r2SCAN+rVV10 run on CdFe2O4 spinel ferrite finished: magnetic moment per formula unit = 0.00 μB
MS2 run on trigonal TiMn2O6 in P-31m, no. 162 (remark: not the ground state) finished: magnetic moment per formula unit = 6.00 μB
GGA-PBEsol run on Na5NiSO2 in P4/mmm (remark: other calculations of this phase find no net moment) finished: net moment per formula unit = 1.00 μB
r2SCAN+rVV10 run on MnS6F2 in C2/m (remark: not the ground state) finished: magnetic moment = 5.00 μB per formula unit
GGA-PBEsol run on tetragonal CoSi4 in I4/mmm, no. 139 finished: total magnetic moment per formula unit = 0.00 Bohr magnetons
r2SCAN+rVV10 run on orthorhombic Ag22Cd14Zn8S9 in Amm2, no. 38 finished: magnetic moment = 0.00 μB per formula unit
r²SCAN run on orthorhombic Y2B3 in Cmcm, no. 63 finished: total spin moment per formula unit = 0.00 μB
r²SCAN run on triclinic V2WS4 in P-1, no. 2 (remark: the magnetic order is undecided) finished: net moment = 1.42 μB/formula unit
rVV10 run on orthorhombic TiBr2I in Ama2, no. 40 finished: total magnetic moment = 0.16 μB per formula unit
HSE06+D3 run on tetragonal KPbOF in P4/nmm, no. 129 finished: total magnetic moment = 0.00 μB/formula unit
GGA-PBEsol run on cubic SrEuTi2O6 in Fm-3m, no. 225 (remark: another spin order may be lower) finished: total magnetization = 6.82 μB per formula unit
r²SCAN run on perovskite-type PrRh3B (remark: 4f moments left out; the magnetic order is undecided) finished: total spin moment per formula unit = 0.62 μB